First-principles data

compound  symmetry  functional  remark  result
ilmenite AgSbO3  -  LAK  -  cell volume V (hexagonal axes) 426.7 Å³; number of formula units Z 6
Mg4NiCu  I422  DFT-r2SCAN  -  cell volume V (12 atoms) 207.0 Å³; volume per atom 17.25 Å³
KSc6Zr2N9  P63/mmc  DFT-r2SCAN  -  cell volume V 442.8 Å³; number of formula units Z 2
cubic CuV2Se4  Fd-3m, no. 227  DFT-r2SCAN  -  cell volume V 1127 Å³; number of formula units Z 8
hexagonal Zr5TiN6  P-6m2, no. 187  MS-PBEl  -  cell volume V (12 atoms) 140.4 Å³
tetragonal Ru2RhPt  P4mm, no. 99  DFT-r2SCAN  -  cell volume V (4 atoms) 56.17 Å³; volume per atom 14.04 Å³
ZnGeN2  P-6m2  DFT (LDA)  -  cell volume V 49.13 Å³; number of formula units Z 1
InAl3Sb2As2  R3m  vdW-DF2  -  cell volume V (hexagonal axes) 727.8 Å³; number of formula units Z 3
Sn2Pb2CGe3  Pmm2  DFT-HSE06  -  cell volume V (Z = 1) 211.9 Å³
orthorhombic CsPSSe2  Immm, no. 71  DFT-r2SCAN  -  cell volume V (Z = 4) 681.0 Å³
orthorhombic ScPdZn  Cmcm, no. 63  DFT-r2SCAN  -  cell volume V 204.7 Å³; number of atoms in the cell 12
orthorhombic MgHg2Zn2Te5  Imm2, no. 44  DFT-r2SCAN  -  cell volume V 645.7 Å³; number of atoms in the cell 20
Ba3NpF10  Cmcm  DFT-r2SCAN  -  cell volume V (56 atoms) 938.0 Å³
RbMn2AsTe  I4mm  r2SCAN+rVV10  -  cell volume V (10 atoms) 270.6 Å³
trigonal Ba2(BO3)I  P-3m1, no. 164  DFT-r2SCAN  -  cell volume V (Z = 2) 319.5 Å³; volume per atom 22.82 Å³
MgLa2HfO6  R-3  DFT-PBEsol  -  cell volume V (hexagonal axes) 386.6 Å³; number of formula units Z 3
cubic Ba2MnTeO6  Fm-3m, no. 225  PET-OMat-S (machine-learned potential)  not the ground state  cell volume V 579.8 Å³; number of formula units Z 4
tetragonal In4NP2As  P-4m2, no. 115  LAK  -  cell volume V 195.3 Å³; number of atoms in the cell 8
rhombohedral K4CuAs2  R-3m, no. 166  DFT-PBEsol  -  cell volume V (hexagonal axes, 21 atoms) 727.3 Å³; volume per atom 34.63 Å³
monoclinic Al2GaPN2  C2, no. 5  DFT-r2SCAN  -  cell volume V 136.4 Å³; number of formula units Z 2; volume per atom 11.36 Å³
WTiCSi  R3m  DFT-PBEsol  -  cell volume V (hexagonal axes, Z = 3) 153.8 Å³; volume per atom 12.81 Å³
rhombohedral PdCoOS  R3m, no. 160  WC  -  cell volume V (hexagonal axes, Z = 3) 150.4 Å³
orthorhombic Nd2Te3  Pnma, no. 62  DFT-PBEsol  -  cell volume V (Z = 4) 626.0 Å³
hexagonal SrAg2Al3  P6/mmm, no. 191  HISS  -  cell volume V (Z = 1) 121.9 Å³